zinc tin nitride (ZnSnN2) (P-6m2)
functional: PBE+D3
volume of the conventional unit cell (Z = 1): 55.29 Å³

Li4RbCsAs2 (Pmm2)
functional: DFT (PBEsol)
conventional cell volume: 204.6 Å³
number of formula units Z: 1
volume per atom: 25.57 Å³

BaPb2BrF5 (P4/nmm)
functional: r2SCAN meta-GGA
cell volume (Z = 2): 345.1 Å³
volume per atom: 19.17 Å³

SnHfS4 (P-3m1)
functional: DFT-LDA
cell volume V (Z = 1): 127.3 Å³